With DFT (r2SCAN), we obtain for interstitial Co in Sr3Mg4Si4 [Immm] a Co binding energy (one added atom) of -1.75 eV, a relaxation volume of one Co interstitial of 18.7 Å³ and a ΔM_tot of the cell on adding one Co atom of 0.68 Bohr magnetons.